Q: What does r2SCAN give for the (411) surface plane of orthorhombic Ca₂GaAlO₅ (Ima2) (remark: may be polar)?
A: The surface energy per unit area is 1.52 J/m².

Q: What does r2SCAN give for hexagonal Nb₄AgGaC₂ (P6̄m2)?
A: The volume-normalized absorption cross section of a small nanosphere in water (400–700 nm) is 13 μm²/μm³ and the volume-normalized absorption cross section of a small nanosphere in water (700–1350 nm) is 5.3 μm²/μm³.